DFT results

When AlZn4 in C2/m, monoclinic is calculated with DFT-LDA, the unit cell volume is 142.5 Å³ and the number of formula units Z is 2.
When CdCaI4 in C2/m, monoclinic is calculated with rVV10, the unit-cell volume (Z = 2) is 459.8 Å³.